First-principles data

Calculations on Pd5LaSi2 (#71) with r²SCAN yield a volume of the conventional unit cell (16 atoms) of 272.0 Å³.
Calculations on In (Fm-3m) with PBE yield a volume of the conventional unit cell of 110.3 Å³ and a number of atoms in the cell of 4.
Calculations on PdNi3Si2 (P4mm) with MS2 yield a volume of the conventional unit cell of 70.79 Å³ and a number of formula units Z of 1.
Calculations on FeBiBa2Se5 (#62) with r2SCAN+rVV10 yield a volume of the conventional unit cell (36 atoms) of 1060 Å³.
Calculations on Ni2Pt2GeSi (#99) with optPBE-vdW yield a volume of the conventional unit cell of 82.03 Å³ and a number of atoms in the cell of 6.
Calculations on PbZnSeTe (P3m1) with PET-OMat-S (machine-learned potential) yield a volume of the conventional unit cell (Z = 3) of 406.9 Å³.
Calculations on RuSi2 (#225) with AM05 yield a volume of the conventional unit cell (Z = 4) of 177.8 Å³ and a volume per atom of 14.82 Å³.
With PBEsol, we obtain for CaGeTe2 (#12) a volume of the conventional unit cell (8 atoms) of 229.9 Å³.